Computed values

* Rb2CuFe(CN)6 (space group I4/mmm): r2SCAN local magnetic moment on Cu 0.73 μB
* cubic NiAl2 (space group Fm-3m, No. 225): BEEF-vdW atomic volume 15 Å³ per atom
* amorphous Hf50Sc50 oxide: r2SCAN+rVV10 (remark: a learned potential made the glass) mass per unit volume 6.92 g/cm^3
* monoclinic LaGaTe2 (space group P21/m, No. 11): r2SCAN+rVV10 root-mean-square displacement of La along one axis at 298 K 0.092 angstrom, root-mean-square displacement of Ga along one axis at 298 K 0.155 angstrom, root-mean-square displacement of Te along one axis at 298 K 0.095 angstrom
* monoclinic Co3O2F4 (space group C2/m, No. 12): r2SCAN+U average Bader volume of Co 8.3 Å3, average Bader volume of O 12.6 Å3, average Bader volume of F 11.9 Å3
* orthorhombic Y3AgZn (space group Cmcm, No. 63): r2SCAN density of electronic states at εF 0.74 per eV per atom
* NH4BAsO4F (space group Cc): r2SCAN+rVV10 and r2SCAN (remark: signs depend on the cell's orientation) piezoelectric matrix element e11 (stress-charge form) -0.03 C/m2, piezoelectric matrix element e12 (stress-charge form) -0.07 C/m2, piezoelectric matrix element e13 (stress-charge form) -0.05 C/m2, piezoelectric matrix element e15 (stress-charge form) 0.01 C/m2, piezoelectric matrix element e24 (stress-charge form) -0.01 C/m2, piezoelectric matrix element e26 (stress-charge form) -0.15 C/m2
* SnSi15F64 (space group P-43m), (111) surface: r2SCAN+rVV10 surface formation energy 0.1 J m⁻²
* Tl2Ni(H2P2O7)2·2H2O (space group P-1): r2SCAN+U+rVV10 (remark: without LO-TO splitting) top zone-centre optical mode 3398 cm-1
* tetragonal Sr2AgGa (space group P4/mmm, No. 123): r2SCAN CIELAB lightness 80, a* 1, CIELAB yellow-blue coordinate b* 6, chroma in the CIE L*a*b* colour space 6
* CaMgSeS (space group Amm2): revTPSS (remark: doubtful) harmonic average of the effective mass of holes over crystal directions 0.472 m₀
* SrAl2Ge2O8 (space group P-3): r2SCAN B0 91 GPa
* BiMnPaO6 (space group P312): r2SCAN+U modulus of the Mn atomic spin moment with SO coupling 2.62 μB
* trigonal SrMg2As2 (space group P-3m1, No. 164): r2SCAN+SOC undoped electrical conductivity over relaxation time at 900 K 0.00048 ×10¹⁸ per Ω m s
* tetragonal Zr2MoMg (space group P4/mmm, No. 123): HISS computed energy gap 0.0 eV
* SmV2O6(IO3) (space group Pbcm): r2SCAN electron effective mass me* along the c direction 1.8 m₀, electron mass parallel to the a-axis 34 m₀
* ScAlO3 perovskite, V_Sc^×, Sc-rich: r2SCAN unrelaxed formation energy E_f 14.95 eV, change in total magnetic moment 3 μB
* tetragonal FeCo (space group P4mm, No. 99): r2SCAN absorptive part of the interband relative permittivity at 0.5 eV 36, absorptive part of the interband relative permittivity at 0.75 eV 24, absorptive part of the interband relative permittivity at 1 eV 24, absorptive part of the interband relative permittivity at 1.25 eV 16, absorptive part of the interband relative permittivity at 1.5 eV 17, absorptive part of the interband relative permittivity at 2 eV 16
* orthorhombic CaTaO2N (space group Pmc21, No. 26), conduction electrons: r2SCAN+SOC S (300 K, doping 1e+18 cm⁻³) -478 μV/K, S (300 K, doping 1e+19 cm⁻³) -285 μV/K, S (300 K, doping 1e+20 cm⁻³) -134 μV/K, S (300 K, doping 1e+21 cm⁻³) -76 μV/K
* orthorhombic Y2Co3 (space group Immm, No. 71): r2SCAN distance between nearest cobalt atoms 2.38 angstrom, closest Y–Co contact distance 2.94 angstrom
* monoclinic CdSiAsP (space group Cc, No. 9): G₀W₀@r2SCAN offset of the lowest direct bandgap above the fundamental bandgap in one-shot GW before excitonic corrections 0.00 eV
* amorphous silicon boron magnesium oxynitride (B/(Si+B+Mg) = 0.26, Mg/(Si+B+Mg) = 0.12, N/(N+O) = 0.59): r2SCAN with HSE06's shift (remark: a learned potential made the glass) computed optical band gap Eg from the Tauc plot 4.760 eV, refractive index at 633 nm 1.820
* InAs(110) [F-43m] deposited on ZnGa2O4(110) [Fd-3m]: r2SCAN+rVV10 work of interfacial separation 1.12 J m⁻², d_min (film–substrate) 2.16 angstrom, dipole potential step across the interface -0.615 eV
* Bi4Nb2O11 (space group P-1): r2SCAN bulk modulus divided by modulus of rigidity 1.86, longitudinal speed of sound 4.08 km/s, shear wave velocity 2.28 km/s, average sound velocity 2.54 km/s, Debye characteristic temperature 310 K, minimal lattice thermal conductivity (k_min) 0.81 W/mK
* Cs2BaOsO6 (space group Fm-3m): r2SCAN C11 136 GPa, C12 37.3 GPa, C44 23.8 GPa
* monoclinic ordered BeSnAs0.5P1.5 (space group C2, No. 5): r2SCAN C44 66.0 GPa, C55 48.2 GPa, C66 65.4 GPa, C15 -12.3 GPa, C25 -0.9 GPa, C35 12.3 GPa
* Tl2Hg2ZnS4 (space group C2/c): r2SCAN+rVV10 theoretical density 7.50 g/cm^3, formation energy ΔEcp relative to the most competing phases 26 meV atom⁻¹, cohesive energy 2.69 eV per atom
* rhombohedral Bi2S3(0001) surface (space group R-3c, No. 167), 6.2 Å film: PBEsol+D3(BJ) VBM depth below vacuum 5.0 eV
* Ba6Ag5Ge (space group Immm): r2SCAN interband ε2 averaged over 800–2500 nm 23
* YRhAu2 (space group I4/mmm): HSE06 computed energy gap 0.0 eV
* tetragonal Sc2PdZn (space group P4/mmm, No. 123): r2SCAN atomic volume 18 Å³ per atom
* rhombohedral MnCN2 (space group R-3m, No. 166): r2SCAN shear modulus μ 32 GPa, Young's modulus 88 GPa